{"compound": "Ca₂V₂O₇", "space_group": "C2/m, monoclinic", "method": "r²SCAN", "unit cell volume [Å³]": 323.4, "number of atoms in the cell": 22}
{"compound": "stannite-type Cu₂ZnGeSe₄", "method": "DFT-LDA", "volume of the conventional unit cell [Å³]": 335.1, "number of formula units Z": 2}
{"compound": "Hf₂ZrPbO₈", "space_group": "I4̄, tetragonal", "method": "SevenNet-l3i5 (machine-learned potential)", "volume of the conventional unit cell [Å³]": 284.7, "number of formula units Z": 2}
{"compound": "Mg₄AgAu₂Bi", "space_group": "P4/mmm, tetragonal", "method": "r²SCAN", "cell volume V (Z = 1) [Å³]": 159.3}
{"compound": "HoInSe₂", "space_group": "R3̄m, rhombohedral", "method": "r2SCAN+rVV10", "conventional cell volume (hexagonal axes, Z = 3) [Å³]": 331.2, "volume per atom [Å³]": 27.60}
{"compound": "TiSnTe4", "space_group": "P3m1", "method": "r2SCAN+rVV10", "unit cell volume (6 atoms) [Å³]": 182.8}
{"compound": "LiNbO3-type TiNiO₃", "method": "GGA-PBEsol", "remark": "not the ground state", "volume of the conventional unit cell (hexagonal axes, 30 atoms) [Å³]": 294.4}
{"compound": "Ta₃NbTe₈", "space_group": "R3̄m, rhombohedral", "method": "HSE06+D3(BJ)", "unit cell volume (hexagonal axes) [Å³]": 886.8, "number of formula units Z": 3, "volume per atom [Å³]": 24.63}
{"compound": "Sr₃SiO", "space_group": "Imma, orthorhombic", "method": "HSE", "unit cell volume (20 atoms) [Å³]": 512.1, "volume per atom [Å³]": 25.60}
{"compound": "Sc₅Hg₂B₈", "space_group": "P3̄m1, trigonal", "method": "r²SCAN", "conventional cell volume [Å³]": 185.4, "number of formula units Z": 1}
{"compound": "CsMg(BF4)3", "space_group": "R3c", "method": "r²SCAN", "unit cell volume (hexagonal axes) [Å³]": 1444, "number of formula units Z": 6, "volume per atom [Å³]": 14.16}
{"compound": "AgCr₂O₄", "space_group": "Fd3̄m, cubic", "method": "r²SCAN", "unit cell volume [Å³]": 629.4, "number of atoms in the cell": 56}
{"compound": "BeBr₂", "space_group": "P3₁21, trigonal", "method": "SevenNet-l3i5 (machine-learned potential)", "cell volume [Å³]": 241.7, "number of atoms in the cell": 9}
{"compound": "Rb₂ZrO₃", "space_group": "P6̄2m, hexagonal", "method": "r2SCAN+rVV10", "cell volume V (12 atoms) [Å³]": 200.8, "volume per atom [Å³]": 16.73}
{"compound": "LiAgSn₂Te₃", "space_group": "R3m, rhombohedral", "method": "r2SCAN+rVV10", "unit cell volume (hexagonal axes, Z = 3) [Å³]": 596.2}
{"compound": "CsCl-type LaMg", "method": "GGA-PBEsol", "unit cell volume (2 atoms) [Å³]": 59.68}
{"compound": "RbCs₃KF₅", "space_group": "Cm, monoclinic", "method": "GGA-PBEsol", "unit cell volume [Å³]": 479.0, "number of atoms in the cell": 20}
{"compound": "Cr₂Ti₃O₈", "space_group": "C2/m, monoclinic", "method": "r²SCAN", "unit cell volume (26 atoms) [Å³]": 270.2, "volume per atom [Å³]": 10.39}
{"compound": "HfCO₄", "space_group": "P1, triclinic", "method": "r2SCAN+rVV10", "unit cell volume [Å³]": 975.8, "number of formula units Z": 13}
{"compound": "Sc₆AsPS₄", "space_group": "C2/m, monoclinic", "method": "PET-MAD-S 1.6 (machine-learned potential)", "unit cell volume (Z = 2) [Å³]": 440.6}
{"compound": "MnCoPd", "space_group": "I4mm", "method": "MACE-MPA-0 (machine-learned potential)", "remark": "doubtful: it relaxed to a cell whose proportions differ from the given one's by over 8%", "unit cell volume [Å³]": 80.60, "number of formula units Z": 2}
{"compound": "Pb₂ZnSSe₂", "space_group": "Imm2, orthorhombic", "method": "DFT-LDA", "volume of the conventional unit cell (12 atoms) [Å³]": 277.1}
{"compound": "Cs3BeI5", "space_group": "I4/mcm", "method": "r²SCAN", "cell volume V [Å³]": 1682, "number of formula units Z": 4}
{"compound": "Sc₂Hf₂O₅Se₂", "space_group": "I4/mmm, tetragonal", "method": "MACE-MPA-0 (machine-learned potential)", "unit-cell volume [Å³]": 356.8, "number of formula units Z": 2, "volume per atom [Å³]": 16.22}
{"compound": "V₄Fe₅Ga", "space_group": "P4/mmm, tetragonal", "method": "PET-OMat-S (machine-learned potential)", "unit cell volume [Å³]": 119.1, "number of atoms in the cell": 10, "volume per atom [Å³]": 11.91}
{"compound": "Na2RuZnC6N6", "space_group": "Fm-3m", "method": "r²SCAN", "volume of the unit cell [Å³]": 1181, "number of formula units Z": 4}
{"compound": "WCo2", "space_group": "Cmcm", "method": "MS-B86bl", "unit cell volume (Z = 4) [Å³]": 142.2}
{"compound": "KAgMgS₂", "space_group": "P2/c, monoclinic", "method": "DFT-LDA", "remark": "doubtful: it relaxed to a cell whose proportions differ from the given one's by over 8%", "unit cell volume [Å³]": 234.5, "number of atoms in the cell": 10}
{"compound": "SrCuOsO₅", "space_group": "C2/c, monoclinic", "method": "r²SCAN", "unit cell volume [Å³]": 418.6, "number of formula units Z": 4}
{"compound": "ferberite (FeWO₄)", "method": "revPBE+D3", "remark": "D3 may have made this false", "unit cell volume [Å³]": 133.9, "number of atoms in the cell": 12, "volume per atom [Å³]": 11.16}
{"compound": "CoNiZr₂O₆", "space_group": "R3, rhombohedral", "method": "GGA-PBEsol", "cell volume V (hexagonal axes) [Å³]": 335.2, "number of atoms in the cell": 30}
{"compound": "double perovskite Ca₂FeWO₆", "space_group": "P2₁/c, monoclinic", "method": "r2SCAN+U", "volume of the conventional unit cell [Å³]": 236.0, "number of atoms in the cell": 20}